First-principles data

When BaPr3Cu4 (P-6m2) is calculated with r2SCAN+rVV10, the bulk modulus is 34 GPa. When Pd2AgSb2 (C2/m, no. 12) is calculated with r²SCAN, the bulk modulus is 102 GPa. When VRuRh6 (P4/mmm, no. 123) is calculated with r²SCAN, the bulk modulus is 274 GPa. When C12H12Cl4CuN2 (P-1, no. 2) is calculated with r2SCAN+rVV10, the bulk modulus is 21 GPa. We ran PBEsol on TaAuNi2 (I4/mmm) and found that its bulk modulus is 233 GPa. We ran r²SCAN on LaScNi2Al4 (Amm2, no. 38) and found that its bulk modulus is 84 GPa. When ScHf3C4 (Pm-3m, no. 221) is calculated with r²SCAN, the bulk modulus is 224 GPa. When Rb2Pt3Se2S2 (Cmmm, no. 65) (2 + 2 superlattice) is calculated with PET-OMat-S (machine-learned potential), the bulk modulus is 20 GPa. When Na3MoO4 (Pmn21) is calculated with r2SCAN+U, the bulk modulus is 42 GPa. When MnRe5Cd2Ge4 (Cmmm, no. 65) is calculated with MACE-MPA-0 (machine-learned potential) (remark: not the ground state), the bulk modulus is 136 GPa. When DyAlGe (Cmcm, no. 63) is calculated with r²SCAN, the bulk modulus is 90 GPa. We ran r²SCAN on ScNi4Zn (F-43m, no. 216) and found that its bulk modulus is 168 GPa. When FeNiSb4 (P2/m, no. 10) is calculated with r²SCAN, the bulk modulus is 82 GPa. When GdGa18B5N24 (P1, no. 1) is calculated with r²SCAN, the bulk modulus is 203 GPa. We ran r²SCAN on La3B4 (Immm) and found that its bulk modulus is 63 GPa. We ran r²SCAN on Mg2FeRh4Sn (P4/mmm, no. 123) and found that its bulk modulus is 170 GPa. We ran r²SCAN on MnFe6Ga6 (Immm, no. 71) and found that its bulk modulus is 130 GPa. When Ba2PdAl3 (P63/mmc) is calculated with r²SCAN, the bulk modulus is 39 GPa. When LaYAl (P-6m2) is calculated with r²SCAN, the bulk modulus is 47 GPa. When La3Ru2B2N3 (I4/mmm) is calculated with r²SCAN, the bulk modulus is 167 GPa. We ran LDA on aluminate sodalite Ca4Al6WO16 (I-43m, no. 217) and found that its bulk modulus is 92 GPa. As measured, Ca4Al6WO16 (sodalite type) has a bulk modulus of 59 GPa. We ran PBEsol on MgAgCu2 (I4/mmm) and found that its bulk modulus is 107 GPa. We ran r2SCAN+rVV10 on Y6SbAs2Te3 (C2/m, no. 12) and found that its bulk modulus is 71 GPa. When MgMnO2 (P4/mmm, no. 123) is calculated with PBEsol (remark: not the ground state), the bulk modulus is 130 GPa. We ran r²SCAN on La2NbIr4Ge3 (P-4m2, no. 115) and found that its bulk modulus is 163 GPa. We ran r²SCAN on NiAl5 (C2/m, no. 12) and found that its bulk modulus is 114 GPa. When 1T-HfTe2 is calculated with r2SCAN+rVV10, the bulk modulus is 27 GPa. When ZrBeSi (P63/mmc, no. 194) is calculated with r²SCAN, the bulk modulus is 145 GPa. When CdZn5STe4Se (Cm) is calculated with PBEsol, the bulk modulus is 53 GPa. We ran r²SCAN on ordered Ba0.5Sr0.5Sc3TiOs3Sb (P4mm, no. 99) and found that its bulk modulus is 72 GPa. We ran r²SCAN on SrMgAgZn (R3m, no. 160) and found that its bulk modulus is 36 GPa. We ran r²SCAN on Ta5Mn4Fe (P4/mmm, no. 123) and found that its bulk modulus is 246 GPa.